Calculated properties

HSE gives CuCr4TiSe8 in F-43m a calculated direct band gap of 1.01 eV.
HSE gives AuRhS2 in P2/c a calculated electronic band gap of 1.02 eV.
r²SCAN predicts that CrGeMn2Se6 in R3 has a Mn 3d contribution to N(E_F) in states per eV per Mn atom of 0.22, a Cr 3d contribution to N(E_F) in states per eV per Cr atom of 0.20, a Ge 4s contribution to N(E_F) in states per eV per Ge atom of 0.17, a Ge 4p contribution to N(E_F) in states per eV per Ge atom of 0.038 and a Se 4p contribution to N(E_F) in states per eV per Se atom of 0.27.
PET-OMAD-S (machine-learned potential) predicts that Sc3PdAl3Si2 in P-62m has a Hill-averaged shear modulus G_H of 63.53 GPa, a Young's modulus E in the Hill approximation of 158.4 GPa, a C11 of 175.9 GPa, a C12 of 67.13 GPa, a C13 of 69.34 GPa and a C33 of 175.6 GPa.
r²SCAN predicts that W4Rh5Zn in P4/mmm has a plasma frequency ω_p of 6.28 eV, a Fermi-surface rms average of v_F of 6.89 ×10⁵ m/s, a product of resistivity and mean free path of 8.90 ×10⁻¹⁶ Ω m², a smallest principal plasma frequency of 4.93 eV, a max. plasma freq. of 6.85 eV and a product of resistivity and electron mean free path along the most favourable axis of 7.42 ×10⁻¹⁶ Ω m².
r2SCAN+rVV10 gives a-Ge–As–Se (38 at.% Ge, 21 at.% As and 41 at.% Se) (remark: a learned potential made the glass) an average Born dynamical charge of arsenic of -0.05 e, an average Born dynamical charge of germanium of 1.98 e and an average Born dynamical charge of selenium of -1.80 e.
r²SCAN predicts that Hf2IrCu in Fm-3m has a L* value of 71, an a* value of 8, a b* (CIELAB color) of 14 and a C* of 16.
r²SCAN gives the (100) surface of Au2LaO16S4 in C2/m (outermost layer 2 O, subsurface 2 O) an occupied surface-state energy relative to the VBM of 0.46 eV and an isotropic surface stress f (tensile positive) of -0.1 N/m.